Within r²SCAN, AgNa2I3 [P-3m1] ((0001) biaxial strain, ε = +1.6%) is found to have an elastic strain energy of 1.772 meV/atom and an average in-plane normal stress (+ tensile, − compressive) of 0.553 GPa.